Computed values

According to r²SCAN, Sr4Pt3Si [Pmm2] has a reflectance dip wavelength of 410 nm and a reflectance at the dip minimum of 37 %.